## AuGaO2 in P4mm
rev-vdW-DF2 results
volume of the conventional unit cell: 52.96 Å³
number of formula units Z: 1
volume per atom: 13.24 Å³

## TaMoCN in P3m1
PBE results
volume of the conventional unit cell: 42.88 Å³
number of formula units Z: 1

## ZrNbTi2Si4 in Pmmm
PBEsol results
volume of the conventional unit cell (Z = 1): 122.7 Å³
volume per atom: 15.34 Å³

## CoP in P63/mmc
PBEsol results
volume of the conventional unit cell: 46.51 Å³
number of formula units Z: 2

## ZrSSe in P3m1
PBE+D3(BJ) results
remark: doubtful
volume of the conventional unit cell: 69.25 Å³
number of formula units Z: 1

## La3P2 in C2/m
MACE-MPA-0 (machine-learned potential) results
volume of the conventional unit cell (Z = 2): 321.0 Å³

## Hf2IrI2 in R-3m
r2SCAN+rVV10 results
volume of the conventional unit cell (hexagonal axes): 402.8 Å³
number of atoms in the cell: 15

## C16H10HgN4S4 in C2
MACE-MPA-0+D3(BJ) (machine-learned potential) results
volume of the conventional unit cell (70 atoms): 873.2 Å³